DFT results

Formula & Symmetry & Method & Result \\
\hline
ordered WS1.5Te0.5 & C2/m & r²SCAN+D3(BJ) & conventional cell volume (24 atoms) 474.8 Å³ \\
BaSrCdSb2 & Cmc21 & HSE06 & conventional cell volume 714.2 Å³; number of atoms in the cell 20 \\
ScMnInBi3 & P63mc & r²SCAN+rVV10 & conventional cell volume (Z = 2) 325.9 Å³ \\
Ti5VIr6 & Immm & PET-OMat-S (machine-learned potential) & conventional cell volume 357.6 Å³; number of atoms in the cell 24 \\